First-principles data

Task: estimate the DFT-LDA result for BeSiN₂ (#29) (remark: doubtful: it includes the strain energy of another functional's geometry).
Answer: formation energy per atom -1.46 eV per atom

Q: What does r2SCAN meta-GGA give for Au₅Ba₈Ge (#82)?
A: The formation energy per atom is -0.67 eV per atom.

Task: estimate the r2SCAN meta-GGA result for Ag₆TeO₆ (#148).
Answer: formation energy per atom -0.48 eV per atom

Q: What does PET-MAD-S 1.6 (machine-learned potential) give for Y₂AgAsTe₂ (#119)?
A: The formation energy per atom is -1.03 eV per atom.

Task: estimate the r2SCAN meta-GGA result for Li₅BSe₄ (#59).
Answer: formation energy per atom -1.07 eV per atom

Q: What does r2SCAN+rVV10 give for ordered RbBr₀.₇₅Cl₀.₂₅ (#221)?
A: The formation energy per atom is -2.05 eV per atom.

Task: estimate the BEEF-vdW result for MgRhCuSn (F-43m).
Answer: formation energy per atom -0.32 eV per atom

Q: What does r2SCAN+U+rVV10 give for ordered Hf₀.₅Ti₀.₅I₃ (#12)?
A: The formation energy per atom is -1.03 eV per atom.